DFT results

cubic ZnHg3S4 (P-43m, cubic) by r2SCAN+rVV10 => ratio of bulk modulus to shear modulus 3.94, longitudinal sound velocity 3.58 km s⁻¹, speed of sound (transverse waves) 1.56 km s⁻¹, Debye-averaged speed of sound 1.76 km s⁻¹, Debye characteristic temperature 182 K, minimum lattice thermal conductivity 0.45 W/mK
rhombohedral MoCa2BaO6 (R-3, rhombohedral) by r2SCAN => C15 -7.0 GPa
orthorhombic Ir2Si (Pnma, orthorhombic), at a temperature of 300 K by r2SCAN (remark: metallic, and in good metals electrons carry most of the heat; the lattice part leaves out scattering by electrons, so may be too high) => Wiedemann–Franz estimate of κe at T = 300 K 16 W/mK, lattice thermal conductivity 5.9 W/mK, isotope-pure lattice thermal conductivity (LTC) 5.9 W/mK, lattice thermal conductivity at a crystallite size of 100 nm 4.3 W/mK, lattice heat diffusivity 2.1 mm²/s, isochoric heat capacity per unit volume 2.81 MJ/(m³ K), heat-capacity-weighted anharmonic linewidth (% of frequency) 1.5
monoclinic OsAg3Br2Cl6 (C2/m, monoclinic) by r2SCAN+rVV10 => E_above_hull 6 meV per atom, cohesive energy (E_coh) 3.02 eV per atom, calculated density 5.11 g/cm³, ΔHf (incl. SOC) -0.608 eV per atom
orthorhombic W3Sc2Si4 (Pnma, orthorhombic), V_Sc^{0}, in the scandium-rich limit by r2SCAN => unrelaxed E_form 3.62 eV, variation of the total magnetic moment 0.0 μB
La6FeBi2 (Fm-3m) by r2SCAN+rVV10 => reflection dip wavelength λ_dip 690 nm, reflectance at the dip 44 %
rhombohedral Y6SeO12 (R-3, rhombohedral), La_Y by r2SCAN with HSE06 band edges (remark: further charges may be stable) => luminescence band width at 300 K for capture of a hole by the defect with charge -4 0.50 eV
hexagonal GaSc4S3 (P63/mmc, hexagonal) by r2SCAN => net magnetization 0.00 μB/atom
InAl3Ga2N6 (Cm), +3% biaxial strain in the (001) plane, other dimensions held by r2SCAN (remark: without LO-TO splitting) => top zone-centre optical mode 694 1/cm
Mo2WSe4Te2, Bi_Se (site 2 of 4) in a sheet, on 1 of 12 sublattice sites by optB86b-vdW => net μ_spin per cell 0.955 μB, maximum site-projected spin moment 0.247 μB
SeO2 (P212121), at 300 K by r2SCAN+rVV10 => median group velocity of heat-carrying phonons along the direction of highest thermal conductivity 2.3 km s⁻¹, median heat-carrier lifetime in the most thermally conductive direction 4.1 ps
orthorhombic Ag2NO3Br (Pnma, orthorhombic) by r2SCAN => E_above_hull 0.0 meV per atom, cohesive energy (E_coh) 3.26 eV per atom, calculated density 5.34 g/cm³ [measured: density 5.2 g/cm³ (single crystal)]